First-principles data

r2SCAN+D3(BJ) gives HfSSe<sub>7</sub>Sn<sub>3</sub> in P3m1, No. 156 (-2.4% biaxial strain in the (0001) plane) a unit-cell parameter a of 3.695 Å, a c-axis length of 25.16 Å, a crystal density of 6.248 g/cm^3, an average distance from each atom to its closest neighbor of 2.655 Å, a shortest bond length from Hf to its first coordination sphere of 2.655 Å and a d<sub>max</sub> from Hf to its first coordination shell of 2.656 Å. GW (G₀W₀@r2SCAN) predicts that B<sub>2</sub>GaO<sub>6</sub>Sc in R-3, No. 148 has a calculated bandgap of 7.82 eV. r²SCAN predicts that CaLaSn in I4/mmm, No. 139 has an abs(C<sub>Q</sub>) for La of 18.7 MHz, a highest pure quadrupole resonance frequency of lanthanum of 4.01 MHz, a V<sub>zz</sub>(Sn) of -0.68 ×10²¹ V/m² and a η<sub>Q</sub>(Sn) of 0.00. r²SCAN predicts that Cu<sub>2</sub>Li<sub>14</sub>S<sub>9</sub> in P-3, No. 147 has a magnetic moment of 0.08 μB/atom. r2SCAN+rVV10 gives O<sub>13</sub>Ti<sub>4</sub>V<sub>2</sub> in C2/m, No. 12 a magnetic moment of 0.00 μB/atom. r2SCAN with HSE06 band edges predicts that Ga-site Co in Al<sub>3</sub>GaO<sub>6</sub> in R-3, No. 148 (in the growth that favours it most) has a formation energy (E<sub>F</sub> = E<sub>g</sub>/2) of 0.19 eV. r²SCAN gives Sc<sub>3</sub>Sn<sub>4</sub> in Cmcm, No. 63 a D(E<sub>F</sub>) of 0.40 per eV per atom. r²SCAN gives O<sub>3</sub>PaTl in Fd-3m, No. 227 a calculated bandgap of 1.24 eV.